DFT results

With DFT (r2SCAN), we obtain for Sr(SCN)2 [No. 15] a total spin moment of 0.00 μB per formula unit.

Calculations on YZrBi [No. 139] with r²SCAN+rVV10 yield a total spin moment of 0.00 μB per formula unit.